Computed values

Calculations on P on S's site in Li2SiS3 (Cmc21) with r2SCAN+rVV10, against HSE06's band edges yield an E_C − E_D of 3.01 eV, an acceptor charge transition level referenced to the VBM of 1.71 eV, a min(E_T − E_V, E_C − E_T) for the deepest defect level of 1.71 eV, an acceptor-related photoluminescence band maximum ħω_max of 1.89 eV and a classical carrier capture barrier ΔE_b of 1.67 eV. With r2SCAN, against HSE06's band edges, we obtain for a vanadium substitutional on Y in tetragonal FOY an E_C − E_D of 4.04 eV, an acceptor charge transition level referenced to the VBM of 4.29 eV and a min(E_T − E_V, E_C − E_T) for the deepest defect level of 2.60 eV. Calculations on a Ga vacancy in cubic ordered Ga0.25Al0.75P (P-43m) with r2SCAN, against HSE06's band edges yield an E_C − E_D of 1.31 eV, an acceptor charge transition level referenced to the VBM of 1.01 eV, a defect-related photoluminescence (PL) peak energy of 1.21 eV and a classical carrier capture barrier ΔE_b of 1.53 eV. Calculations on the H interstitial in monoclinic Mo2S2Se3SiTe (P21/c) with r2SCAN+rVV10, against HSE06's band edges yield an E_C − E_D of 0.80 eV, an acceptor charge transition level referenced to the VBM of 0.30 eV, a min(E_T − E_V, E_C − E_T) for the deepest defect level of 0.30 eV and a H⁺ interstitial formation energy at the valence band edge of 1.32 eV. With r2SCAN, against HSE06's band edges, we obtain for the H interstitial in orthorhombic ordered Ga0.25Al0.75Sb (Pmn21) an E_C − E_D of 0.93 eV, an acceptor charge transition level referenced to the VBM of 0.41 eV, a min(E_T − E_V, E_C − E_T) for the deepest defect level of 0.41 eV and a H⁺ interstitial formation energy at the valence band edge of 1.53 eV. Calculations on a Rh substitutional on Si in rhombohedral BaO3Si (R-3m) with r2SCAN, against HSE06's band edges yield an E_C − E_D of 4.60 eV, an acceptor charge transition level referenced to the VBM of 1.30 eV and a min(E_T − E_V, E_C − E_T) for the deepest defect level of 1.32 eV. With r2SCAN+rVV10, against HSE06's band edges, we obtain for the H interstitial in rhombohedral DyLiTe2 (R-3m) (remark: 4f levels left out) an E_C − E_D of 0.88 eV, an acceptor charge transition level referenced to the VBM of 0.65 eV and a min(E_T − E_V, E_C − E_T) for the deepest defect level of 0.65 eV. With r2SCAN, against HSE06's band edges, we obtain for a Mn substitutional on Zr in tetragonal O6TiZr2 (P42/mnm) an E_C − E_D of 3.59 eV, an acceptor charge transition level referenced to the VBM of 2.10 eV and a min(E_T − E_V, E_C − E_T) for the deepest defect level of 2.09 eV. With r2SCAN, against HSE06's band edges, we obtain for Pb on Se's site in Ag2HgSiSeS3 (Cm) an E_C − E_D of 0.75 eV and a min(E_T − E_V, E_C − E_T) for the deepest defect level of 0.59 eV. With r2SCAN, against HSE06's band edges, we obtain for a N substitutional on Si in pure-silica zeolite A (O2Si) an E_C − E_D of 5.53 eV, an acceptor charge transition level referenced to the VBM of 4.19 eV and a min(E_T − E_V, E_C − E_T) for the deepest defect level of 3.19 eV. With r2SCAN, against HSE06's band edges, we obtain for the Li interstitial in monoclinic Ag4CdGe2S7 (Cc) an E_C − E_D of 0.06 eV, an acceptor charge transition level referenced to the VBM of 1.82 eV and a min(E_T − E_V, E_C − E_T) for the deepest defect level of 0.06 eV. With r2SCAN, against HSE06's band edges, we obtain for a F substitutional on O in rhombohedral AlB2GaO6 (R-3) an E_C − E_D of 1.19 eV, an acceptor charge transition level referenced to the VBM of 5.87 eV and a depth of the deepest F level of 1.19 eV. Calculations on the H interstitial in orthorhombic BaCu2SeTe (Pnma) with r2SCAN, against HSE06's band edges yield an E_C − E_D of 1.03 eV, an acceptor charge transition level referenced to the VBM of 0.58 eV, a min(E_T − E_V, E_C − E_T) for the deepest defect level of 0.58 eV and a H⁺ interstitial formation energy at the valence band edge of 1.42 eV. Calculations on a Sn substitutional on Se in monoclinic Cd2HgSe3 (Cc) with a hydrogen-like model (on r2SCAN+rVV10's band mass) (remark: a hydrogen-like estimate) yield an E_C − E_D of 0.01 eV and a min(E_T − E_V, E_C − E_T) for the deepest defect level of 0.02 eV. Calculations on a Br substitutional on S in tetragonal AsInS4 (I-4) with r2SCAN+rVV10, against HSE06's band edges yield an E_C − E_D of 1.47 eV, an acceptor charge transition level referenced to the VBM of 1.51 eV and a min(E_T − E_V, E_C − E_T) for the deepest defect level of 1.47 eV. With r2SCAN, against HSE06's band edges, we obtain for the H interstitial in orthorhombic Be4Po3Se (Pmn21) an E_C − E_D of 2.22 eV, an acceptor charge transition level referenced to the VBM of 0.36 eV, a min(E_T − E_V, E_C − E_T) for the deepest defect level of 0.36 eV and a H⁺ interstitial formation energy at the valence band edge of 1.57 eV.